First-principles data

Formula & Space group & Theory & Rigidity modulus [GPa] & Elastic modulus (E) [GPa] & Poisson's ratio & ρ [g cm⁻³] & B [GPa] & A$_U$ \\
\hline
NaPr(SeO$_4$)$_2$ & P-1 & r²SCAN & 24.3 & 63.8 & 0.31 & 4.37 & 54.0 & 1.8 \\